When AgZnInTe₃ in Cm is calculated with r2SCAN+rVV10, the cell volume V (12 atoms) is 379.0 Å³. When AgIn23Sb8S48 in Pm is calculated with HSEsol, the cell volume V is 1833 Å³, the number of formula units Z is 1 and the volume per atom is 22.91 Å³.